[DFT-HSE06] C3H12BN (P2_1/c, No. 14): calculated band gap = 7.63 eV